Computed values

Q: What does r2SCAN give for HfIn3N4 [Pm-3m]?
A: The lowest optical phonon at the zone centre (negative if imaginary) is 105.1 cm⁻¹.

Q: What does r2SCAN give for CaTiRh [P4/nmm]?
A: The plasma frequency is 2.69 eV, the rms Fermi velocity is 2.26 ×10⁵ m/s, the resistivity times mean free path is 17.0 ×10⁻¹⁶ Ω m², the lowest plasma frequency is 1.78 eV, the highest plasma frequency is 3.05 eV and the resistivity times mean free path along best axis is 13.6 ×10⁻¹⁶ Ω m².

Task: estimate the r2SCAN result for amorphous Ta71N29 (remark: a learned potential made the glass; some cells are partly ordered; this method failed its lab check).
Answer: total thermal conductivity at 300 K 3.99 W/(m K), electronic thermal conductivity at 300 K 3.47 W/(m K) and vibrational thermal conductivity at 300 K 0.51 W/(m K)

Task: estimate the r2SCAN result for the (01-15) surface of TbSc2 [R-3m].
Answer: work function 3.25 eV